First-principles data

| compound | space group | method | k$_{film}$(193 nm) | n$_{film}$(193 nm) |
|---|---|---|---|---|
| Ba$_{3}$Y$_{4}$O$_{9}$ | R32, #155 | r²SCAN with the gap of HSE06, with independent particles | 0.39 | 2.46 |